{"compound": "(H3O)Fe(AsF6)2F", "space_group": "No. 62", "method": "r2SCAN+U+rVV10", "cell volume V (Z = 4) [Å³]": 908.8}
{"compound": "NaMoTl2F6", "space_group": "No. 225", "method": "DFT-HSE06", "unit cell volume (40 atoms) [Å³]": 660.3}
{"compound": "CeMo2Si2C", "space_group": "No. 123", "method": "DFT-PBEsol", "cell volume V (Z = 1) [Å³]": 92.64}
{"compound": "ScNi5", "space_group": "No. 65", "method": "DFT-r2SCAN", "cell volume (12 atoms) [Å³]": 141.7}